Task: estimate the r2SCAN result for CoPaGeH in P-6m2, hexagonal.
Answer: cell volume V 55.20 Å³ and number of atoms in the cell 4

Task: estimate the PBEsol result for Ni2CoFe4 in Fmm2, orthorhombic.
Answer: cell volume V (Z = 4) 304.5 Å³

Task: estimate the PBEsol result for WTi2Ge2 in P4/mbm, tetragonal.
Answer: cell volume V (10 atoms) 151.8 Å³

Q: What does r2SCAN give for MgBe2Ta6O11 in P-3m1?
A: The cell volume V (20 atoms) is 215.0 Å³ and the volume per atom is 10.75 Å³.

Task: estimate the PET-OMAD-S (machine-learned potential) result for Ta3As5 in Pmmm, orthorhombic.
Answer: cell volume V (Z = 1) 132.9 Å³

Q: What does rVV10 give for GeFBr in Pmn21, orthorhombic?
A: The cell volume V (6 atoms) is 131.0 Å³.

Task: estimate the r2SCAN result for In2Al2PAsSb2 in Fmm2, orthorhombic.
Answer: cell volume V 895.2 Å³, number of formula units Z 4 and volume per atom 27.98 Å³

Task: estimate the optB88-vdW result for Ru3Ta in Pm-3m, cubic.
Answer: cell volume V (Z = 1) 59.59 Å³